{"compound": "AlTb3", "space_group": "R-3m", "method": "r2SCAN", "density [g/cm^3]": 7.77, "DOS at E_F [per eV per atom]": 0.89}
{"compound": "MnSe4Si", "space_group": "C2/m", "method": "r²SCAN+rVV10", "density [g/cm^3]": 5.150, "mean NN distance [Å]": 2.457, "a-axis length [Å]": 13.49, "lattice parameter b [Å]": 3.490, "lattice parameter c [Å]": 6.115, "∠(a, c) of the conventional cell [°]": 116.7}
{"compound": "aluminium", "space_group": "I4/mmm", "method": "r2SCAN", "remark": "elastically unstable", "density [g/cm^3]": 2.74, "observed": "Al (phase not stated): density 2.7 g/cm³ (293 K, cubic)"}
{"compound": "glassy Bi2O3–Ta2O5–TeO2 (27 mol% Bi2O3, 8.1 mol% Ta2O5, 64.9 mol% TeO2)", "method": "r²SCAN+rVV10", "remark": "a learned potential made the glass", "density [g/cm^3]": 7.10}
{"compound": "cubic barium bismuth oxide", "space_group": "Fm-3m", "method": "r2SCAN", "density [g/cm^3]": 7.84, "energy relative to competing phases [meV per atom]": 21, "atomisation energy per atom [eV/atom]": 4.54, "observed": "BaBiO3 (orthorhombic): density 7.88 g/cm³"}
{"compound": "Co4Cu5", "space_group": "I4/mmm", "method": "PBEsol", "density [g/cm^3]": 9.362, "mean NN distance [Å]": 2.465, "a-axis length [Å]": 7.429, "lattice parameter c [Å]": 3.557, "average Co-site bond length (12 nearest neighbors) [Å]": 2.487}
{"compound": "Cu4HfMg", "space_group": "F-43m", "method": "r2SCAN", "density [g/cm^3]": 9.01, "energy relative to competing phases [meV per atom]": 9, "atomisation energy per atom [eV/atom]": 4.10, "DOS at E_F [per eV per atom]": 0.29}
{"compound": "V5Fe2Si", "space_group": "Pn-3m", "method": "r2SCAN", "density [g/cm^3]": 6.57, "energy relative to competing phases [meV per atom]": 106, "atomisation energy per atom [eV/atom]": 4.87, "DOS at E_F [per eV per atom]": 0.37}